Calculated properties

Crystal, Space group, System, Method, Result
Ag₂GdIn, Fm-3m, +4.5% shear strain between [110] and [001], HSE, density of states within about 0.2 eV of the Fermi level 0.283 states/eV per atom; spin polarisation near the Fermi level -14.92 %; largest spin moment on one atom 7.114 μB
AuLa₂, P-3m1, on the lattice of La2Ir, GGA-PBEsol, "density of states within about 0.2 eV of the Fermi level 1.496 states/eV per atom; Drude plasma energy (mean over directions) 3.634 eV; Drude plasma energy (along c) 3.661 eV; resistivity times mean free path, ρλ (in the basal plane) 13.94 10⁻¹⁶ Ω m²; resistivity times mean free path, ρλ (along c) 13.67 10⁻¹⁶ Ω m²"
VNi2Pb, P21/m, -, GGA-PBEsol, density of states within about 0.2 eV of the Fermi level 0.984 states/eV per atom
Hf3Ru4Zn, R-3m, +3% biaxial strain in the (0001) plane, AM05, density of states within about 0.2 eV of the Fermi level 0.494 states/eV per atom
CoGe₂Ni, P2₁/m, -, GGA-PBEsol, density of states within about 0.2 eV of the Fermi level 0.559 states/eV per atom
CrSi₆V₂, C222, "+3% biaxial strain in the (100) plane, other dimensions held", GGA-PBEsol, "density of states within about 0.2 eV of the Fermi level 0.645 states/eV per atom; energy relative to the unstrained cell 32.08 meV/atom; mean in-plane stress, positive in tension 13.14 GPa"
Ag₃Pd₂Sn, C2, at 2.5 GPa, AM05, density of states within about 0.2 eV of the Fermi level 0.349 states/eV per atom
Co₂CuNb, Fm-3m, -, r²SCAN-L, density of states within about 0.2 eV of the Fermi level 0.374 states/eV per atom; mean Fermi velocity 3.347 10⁵ m/s
Ir5Pt, Cmmm, -, r²SCAN, density of states within about 0.2 eV of the Fermi level 0.965 states/eV per atom
Ga2Al2N3P, Cm, -, GGA-PBEsol, density of states within about 0.2 eV of the Fermi level 0.033 states/eV per atom
SnTa, F-43m, -, GGA-PBEsol, density of states within about 0.2 eV of the Fermi level 1.122 states/eV per atom; mean Fermi velocity 2.939 10⁵ m/s
damiaoite (In₂Pt), -, +1.5% uniaxial strain along [110], r²SCAN+SOC, "density of states within about 0.2 eV of the Fermi level 0.371 states/eV per atom; mean Fermi velocity 11.29 10⁵ m/s; energy relative to the unstrained cell 1.385 meV/atom; uniaxial stress, positive in tension 1.371 GPa"